[EAM (force field)] monoclinic Pd₂AuAg intermetallic (No. 12): unit cell volume (Z = 2) = 125.9 Å³, volume per atom = 15.73 Å³
[rVV10] tetragonal manganese germanium diarsenide (No. 122): unit cell volume (16 atoms) = 383.5 Å³
[LDA] rhombohedral indium monoselenide (No. 160): unit cell volume (hexagonal axes, Z = 6) = 334.4 Å³
[r2SCAN+rVV10] orthorhombic tin monoxide (No. 45): unit cell volume = 317.0 Å³, number of formula units Z = 8
[r²SCAN] orthorhombic Lu₂TiO₅ (lutetium titanium oxide) (No. 40): unit cell volume (32 atoms) = 445.1 Å³
[r²SCAN] triclinic Ag₃Hg₂In₃Te₆Se₂ (No. 1): unit cell volume (16 atoms) = 525.6 Å³, volume per atom = 32.85 Å³
[r²SCAN] Heusler Co₂TaGa: unit cell volume (16 atoms) = 206.6 Å³
[MACE-MPA-0 (machine-learned potential)] Ti2Ta5 (R-3m): unit cell volume (hexagonal axes, Z = 3) = 375.0 Å³, volume per atom = 17.86 Å³
[MS1] tetragonal CsAgHgSe₂ (cesium silver mercury selenide) (No. 119): unit cell volume (10 atoms) = 298.1 Å³
[LDA] cubic CsRbNb₂N₄ (cesium rubidium niobium nitride) (No. 216): unit cell volume = 665.0 Å³, number of formula units Z = 4, volume per atom = 20.78 Å³
[MEAM (force field)] tetragonal MoPt₄ intermetallic (No. 87): unit cell volume (Z = 2) = 149.0 Å³
[r2SCAN+rVV10] monoclinic YScHfSe₅ (yttrium scandium hafnium selenide) (No. 13): unit cell volume (Z = 8) = 1691 Å³